{"compound": "CdHg2MgS4", "space_group": "#121", "method": "r2SCAN + spin-orbit coupling", "remark": "The undoped crystal's own electrons and holes change the coefficient by 10 μV/K or more up to 10¹⁸ per cm³ at 900 K, and the second set's often at heavier doping and lower temperature too. Those values hang on the gap, and on giving electrons and holes the same relaxation time. r2SCAN usually makes a gap too narrow. HSE06 gives these bands a gap of 1.74 eV", "intrinsic thermopower at 600 K [uV/K]": -687, "intrinsic thermopower at 900 K [uV/K]": -432}
{"compound": "ZnCd2MgO4", "space_group": "#74", "method": "HSE06", "theoretical Eg^dir [eV]": 1.92, "theoretical Eg^SOC [eV]": 1.91}
{"compound": "HfSnS2Te2", "space_group": "P3m1", "system": "+1% uniaxial strain along [11-20]", "method": "HISS", "average DOS within approximately ±0.2 eV of the Fermi level [states/eV per atom]": 0.088}
{"compound": "MgC2O4·2H2O", "space_group": "Fddd", "method": "r2SCAN+rVV10", "me* [m_e]": 5.10}
{"compound": "P-4m2 AlInP2(100) [zincblende (110)] on F-43m TiPtGe(110)", "method": "r2SCAN+rVV10 with HSE06 band edges", "Ev(film) - Ev(substrate) [eV]": -1.32, "Ec(film) - Ec(substrate) [eV]": -0.64}
{"compound": "CaBi2S3O", "space_group": "Cm", "method": "PBEsol", "relative permittivity εr (electronic contribution, averaged over directions)": 7.965, "directionally averaged long-wavelength refractive index": 2.822}
{"compound": "UCs4Br7", "space_group": "#12", "method": "r2SCAN+U", "electron m* (∥ b) [m_e]": 0.80, "effective mass of electrons along the crystallographic a axis [m_e]": 4.9, "me* (⊥ ab) [m_e]": 34}
{"compound": "ScAgS2", "space_group": "#62", "method": "r2SCANh", "formation energy from the elements [eV per atom]": -1.46}
{"compound": "anticotunnite Mg2Ge", "system": "(001) in-plane biaxial strain of +0.8%", "method": "r2SCAN", "maximum first-shell bond length around germanium [Å]": 3.111, "ε⊥ (normal to the (001) plane) [%]": -0.337}
{"compound": "CrTe3", "space_group": "#14", "method": "r2SCAN+rVV10", "shear modulus μ [GPa]": 15.5, "Young's modulus E [GPa]": 39.2, "Poisson's ratio": 0.27, "theoretical density [g cm⁻³]": 6.18, "bulk modulus (K) [GPa]": 24.6, "elastic anisotropy index Aᵁ": 3.1}
{"compound": "wurtzite AlN", "space_group": "#186", "system": "complex formed by a calcium-for-aluminum substitution and a silicon-for-aluminum substitution", "method": "HSE06", "binding energy Eb (positive means attraction) for (Ca_Al-Si_Al)^{2+} from Ca_Al^{+} + Si_Al^{+} [eV]": -0.08, "binding energy Eb (positive means attraction) for (Ca_Al-Si_Al)^{+} from Ca_Al^{0} + Si_Al^{+} [eV]": 0.35, "binding energy Eb (positive means attraction) for (Ca_Al-Si_Al)^{0} from Ca_Al^{-} + Si_Al^{+} [eV]": 0.69}
{"compound": "ReCs2O2S2", "space_group": "#15", "method": "r2SCAN+rVV10 shifted to the HSE06 gap", "theoretical optical absorption onset relative to Eg [eV]": 0.10, "direct absorption edge (α = 10 μm⁻¹) [eV]": 1.98, "maximum theoretical PV efficiency for a 0.5-micrometer-thick absorber (direct absorption only) [%]": 14.4}